At the DFT-r2SCAN level, KIO2F2 [Pca21, orthorhombic] shows a non-polar reference's energy above the crystal of 203 meV/atom.